At the r2SCAN meta-GGA level, orthorhombic Sr2Pd2Sn [Fdd2] shows a volume of 26 Å³ per atom. At the r2SCAN meta-GGA level, rhombohedral Rb2AmTe3O12 [R-3m] shows an energy above hull of 0.0 meV/atom, a cohesive energy of 4.11 eV/atom, a density of 5.66 g/cm³ and a formation energy with spin-orbit coupling of -1.631 eV/atom. According to GGA-PBEsol, cubic La3InS [Pm-3m] has a lowest optical phonon at the zone centre (negative if imaginary) of 40.72 cm⁻¹. According to r2SCAN meta-GGA, rhombohedral Zr2MnAl3 [R-3m] has a states at the Fermi level of 0.72 per eV per atom.